Ta2VSi6 [C222]
functional: DFT (PBEsol)
unit-cell volume (Z = 2): 247.5 Å³

Ni3Sn-type Ni3Zr
functional: PET-OMat-S (machine-learned potential)
unit cell volume (8 atoms): 104.6 Å³